- In0.1875Ga0.8125As0.3125P0.3125Sb0.375/InP on InP(001): HSE06+SOC barrier height for electrons going from the first layer to the second layer -0.117 eV, barrier height for holes going from the first layer to the second layer 0.672 eV, computed bandgap of the first layer 0.829 eV, computed bandgap of the second layer 1.384 eV
- interface of ZnS0.3125Se0.6875 with ZnS0.875Se0.125, (001) orientation, at the in-plane lattice constant of ZnS0.3125Se0.6875: HSE06+SOC barrier height for electrons going from the first layer to the second layer 0.103 eV, barrier height for holes going from the first layer to the second layer 0.298 eV, computed bandgap of the first layer 2.560 eV, computed bandgap of the second layer 2.962 eV
- GaAs/In0.1875Al0.5Ga0.3125As0.4375P0.5625 on GaAs(001): HSE06+SOC barrier height for electrons going from the first layer to the second layer 0.172 eV, barrier height for holes going from the first layer to the second layer 0.514 eV, computed bandgap of the first layer 1.304 eV, computed bandgap of the second layer 1.991 eV
- interface of In0.25Ga0.75As0.6875Sb0.3125 with In0.0625Al0.5625Ga0.375As0.4375Sb0.5625, (001) orientation, at the in-plane lattice constant of InP: HSE06+SOC barrier height for electrons going from the first layer to the second layer 0.755 eV, barrier height for holes going from the first layer to the second layer 0.0909 eV, computed bandgap of the first layer 0.550 eV, computed bandgap of the second layer 1.40 eV